Formula, Method, Remark, Result
"cubic gallium arsenide (100) covered by cubic rubidium iodide (100), fit 2", r²SCAN+rVV10, -, ideal work of separation 0.261 J m-2; shortest interfacial contact distance 2.87 angstrom; interface dipole -0.921 eV
Cmcm TaB(010) on I41/amd ScPO4(110), r²SCAN+rVV10, this method failed a lab check: work of separation, ideal work of separation 1.76 J m-2
copper(001) on top of Sr-ended orthorhombic perovskite-structured strontium zirconate (101), r²SCAN+rVV10, this method failed a lab check: a work of adhesion's change between two substrates, ideal work of separation 1.03 J m-2; metal–substrate work of adhesion W_a (not exceeding 2σ_metal) 1.03 J m-2; contact angle 119 deg
cubic copper(I) iodide (110) covered by cubic lithium chloride (100), r²SCAN+rVV10, -, ideal work of separation 0.165 J m-2; shortest interfacial contact distance 3.33 angstrom; interface dipole -0.0519 eV
P21/c NdPO4(001) on Fm-3m Xe(110), r²SCAN+rVV10, -, ideal work of separation 0.19 J m-2; shortest interfacial contact distance 3.43 angstrom; interface dipole 0.63 eV
rhodium(001) on top of Si-ended X1 oxyorthosilicate-structured lanthanum oxyorthosilicate (010), r²SCAN+rVV10, this method failed a lab check: a work of adhesion's change between two substrates, ideal work of separation 1.13 J m-2; metal–substrate work of adhesion W_a (not exceeding 2σ_metal) 1.13 J m-2; contact angle 129 deg
tetragonal lanthanum oxyfluoride (001) covered by cubic silver chloride (100), r²SCAN+rVV10, -, ideal work of separation 0.86 J m-2; shortest interfacial contact distance 2.31 angstrom; interface dipole -0.64 eV
cubic lanthanum hafnate (110) covered by orthorhombic Pd7Se4(100), r²SCAN+rVV10, this method failed a lab check: work of separation, ideal work of separation 0.79 J m-2
rhombohedral barium hexafluorotitanate (10-10) covered by tetragonal bismuth oxyfluoride (001), r²SCAN+rVV10, -, ideal work of separation 0.329 J m-2; shortest interfacial contact distance 2.46 angstrom; interface dipole -0.168 eV
tetragonal lead titanate (100) covered by cubic LaMg(100), r²SCAN+rVV10, this method failed a lab check: work of separation, ideal work of separation 3.38 J m-2
orthorhombic chromium monoboride (010) covered by trigonal discandium carbide (0001), r²SCAN+rVV10, -, ideal work of separation 3.81 J m-2; shortest interfacial contact distance 2.41 angstrom
orthorhombic calcium chloride (010) covered by cubic barium oxide (100), r²SCAN+rVV10, -, ideal work of separation 0.185 J m-2; shortest interfacial contact distance 3.34 angstrom; interface dipole -0.208 eV
F-43m GaN(110) on I-42d AgInSe2(101), r²SCAN+rVV10, -, ideal work of separation 0.783 J m-2; shortest interfacial contact distance 2.15 angstrom; interface dipole -0.109 eV
rhenium(0001) on top of ζ-Fe2N-structured ditungsten carbide (111), r²SCAN+rVV10, -, ideal work of separation 4.14 J m-2; metal–substrate work of adhesion W_a (not exceeding 2σ_metal) 4.14 J m-2; contact angle 73.0 deg; interface spacing 1.68 angstrom
double perovskite tricalcium tungstate (001) covered by orthorhombic calcium zirconate (010), r²SCAN+rVV10, -, ideal work of separation 2.97 J m-2; shortest interfacial contact distance 2.01 angstrom; interface dipole 1.07 eV
tetragonal copper zinc germanium selenide (001) covered by cubic YPt3(100), r²SCAN+rVV10, this method failed a lab check: work of separation, ideal work of separation 1.74 J m-2